{"formula": "BiFeSe", "sg": "Pbca", "xc": "r2SCAN", "principal EFG component V_zz at the Fe site [×10²¹ V/m²]": 11.3, "EFG asymmetry parameter η at the Fe site": 0.08, "principal EFG component V_zz at the Bi site [×10²¹ V/m²]": 81.5, "EFG asymmetry parameter η at the Bi site": 0.09, "Bi quadrupolar coupling constant C_Q (absolute value) [MHz]": 831, "frequency of the uppermost Bi NQR line [MHz]": 138}